{"formula": "BaPd2Sb2", "sg": "P21/m", "xc": "r2SCAN+rVV10", "energy above hull (E_hull) [meV atom⁻¹]": 0.0, "atomisation energy per atom [eV atom⁻¹]": 4.22, "D(EF) [per eV per atom]": 0.47, "band value of the electronic specific heat coefficient [mJ/(mol K²)]": 5.55, "mass density [g/cc]": 8.16, "formation energy with SOC [eV atom⁻¹]": -0.869}
{"formula": "Y₃Ir₂Al₃", "sg": "Pnma, No. 62", "xc": "r2SCAN", "energy above hull (E_hull) [meV atom⁻¹]": 66, "atomisation energy per atom [eV atom⁻¹]": 5.52, "D(EF) [per eV per atom]": 0.76, "band value of the electronic specific heat coefficient [mJ/(mol K²)]": 14.32, "mass density [g/cc]": 7.21, "formation energy with SOC [eV atom⁻¹]": -0.846}
{"formula": "LaRhIr", "sg": "Imma, No. 74", "xc": "r2SCAN", "energy above hull (E_hull) [meV atom⁻¹]": 0.0, "atomisation energy per atom [eV atom⁻¹]": 6.26, "D(EF) [per eV per atom]": 0.41, "band value of the electronic specific heat coefficient [mJ/(mol K²)]": 2.88, "mass density [g/cc]": 12.74, "formation energy with SOC [eV atom⁻¹]": -0.760}
{"formula": "BaAg₂Sn₂", "sg": "I4/mmm, No. 139", "xc": "r2SCAN", "S_vib at 50 K [J/(mol K)]": 51.5, "S_vib at 100 K [J/(mol K)]": 115.5, "S_vib at 200 K [J/(mol K)]": 194.5, "S_vib at 298 K [J/(mol K)]": 243.0, "S_vib at 600 K [J/(mol K)]": 329.5, "S_vib at 1000 K [J/(mol K)]": 393.0}
{"formula": "Na₂Se₂O₇", "sg": "P-1, No. 2", "xc": "r2SCAN", "constant-volume heat capacity at 50 K [J/(mol K)]": 51, "constant-volume heat capacity at 100 K [J/(mol K)]": 109, "constant-volume heat capacity at 200 K [J/(mol K)]": 173, "constant-volume heat capacity at 298 K [J/(mol K)]": 207, "constant-volume heat capacity at 600 K [J/(mol K)]": 250, "constant-volume heat capacity at 1000 K [J/(mol K)]": 264}
{"formula": "Ta₅Ru", "sg": "C2/m, No. 12", "case": "-3% strain applied along the [010] axis", "xc": "PBEsol+DMFT", "Sommerfeld coefficient γ [mJ/(mol K²)]": 10.056}
{"formula": "Ti13Ir8Al9", "sg": "R3m", "xc": "r2SCAN", "energy above hull (E_hull) [meV atom⁻¹]": 0.0, "atomisation energy per atom [eV atom⁻¹]": 5.93, "D(EF) [per eV per atom]": 0.05, "band value of the electronic specific heat coefficient [mJ/(mol K²)]": 3.6, "mass density [g/cc]": 8.58, "formation energy with SOC [eV atom⁻¹]": -0.919}
{"formula": "melt-quenched amorphous As₂₅S₇₅", "xc": "r2SCAN+rVV10", "remark": "a learned potential made the glass", "vibrational entropy at 300 K [k_B per atom]": 4.04, "zero-point energy [meV atom⁻¹]": 39.9}
{"formula": "Ti₂PdPt₉", "sg": "P4/mmm, No. 123", "xc": "r2SCAN", "energy above hull (E_hull) [meV atom⁻¹]": 0.0, "atomisation energy per atom [eV atom⁻¹]": 6.05, "D(EF) [per eV per atom]": 0.76, "band value of the electronic specific heat coefficient [mJ/(mol K²)]": 21.6, "mass density [g/cc]": 17.96, "formation energy with SOC [eV atom⁻¹]": -0.646}
{"formula": "Ir₃Te₄Se₂", "sg": "C2/m, No. 12", "xc": "r2SCAN", "energy above hull (E_hull) [meV atom⁻¹]": 40, "atomisation energy per atom [eV atom⁻¹]": 4.28, "D(EF) [per eV per atom]": 0.20, "band value of the electronic specific heat coefficient [mJ/(mol K²)]": 4.14, "mass density [g/cc]": 9.95, "formation energy with SOC [eV atom⁻¹]": -0.318}
{"formula": "RuGeSi", "sg": "P4/nmm, No. 129", "xc": "PBEsol+DMFT", "Sommerfeld coefficient γ [mJ/(mol K²)]": 2.367}
{"formula": "CoMnV₄O₁₂", "sg": "P1, No. 1", "xc": "r2SCAN+U", "constant-volume heat capacity at 50 K [J/(mol K)]": 58, "constant-volume heat capacity at 100 K [J/(mol K)]": 151, "constant-volume heat capacity at 200 K [J/(mol K)]": 268, "constant-volume heat capacity at 298 K [J/(mol K)]": 329, "constant-volume heat capacity at 600 K [J/(mol K)]": 407, "constant-volume heat capacity at 1000 K [J/(mol K)]": 432}
{"formula": "ScGa₂Al", "sg": "P4/mmm, No. 123", "xc": "r2SCAN", "energy above hull (E_hull) [meV atom⁻¹]": 2, "atomisation energy per atom [eV atom⁻¹]": 3.83, "D(EF) [per eV per atom]": 0.37, "band value of the electronic specific heat coefficient [mJ/(mol K²)]": 3.48, "mass density [g/cc]": 5.23}
{"formula": "K₂Ni₂US₄", "sg": "C2/m, No. 12", "xc": "r2SCAN", "energy above hull (E_hull) [meV atom⁻¹]": 38, "atomisation energy per atom [eV atom⁻¹]": 4.40, "D(EF) [per eV per atom]": 0.43, "band value of the electronic specific heat coefficient [mJ/(mol K²)]": 9.09, "mass density [g/cc]": 4.87, "formation energy with SOC [eV atom⁻¹]": -1.266}
{"formula": "HfMo₃Fe₈", "sg": "P3m1, No. 156", "xc": "r2SCAN", "energy above hull (E_hull) [meV atom⁻¹]": 126, "atomisation energy per atom [eV atom⁻¹]": 4.99, "D(EF) [per eV per atom]": 0.63, "band value of the electronic specific heat coefficient [mJ/(mol K²)]": 17.9, "mass density [g/cc]": 9.40, "formation energy with SOC [eV atom⁻¹]": 0.058}
{"formula": "C49 HfSi₂", "measured": "density = 8.03 g/cm³ (orthorhombic, theoretical (X-ray) density)", "xc": "r2SCAN", "energy above hull (E_hull) [meV atom⁻¹]": 10, "atomisation energy per atom [eV atom⁻¹]": 5.79, "D(EF) [per eV per atom]": 0.21, "band value of the electronic specific heat coefficient [mJ/(mol K²)]": 1.50, "mass density [g/cc]": 8.02, "formation energy with SOC [eV atom⁻¹]": -0.561}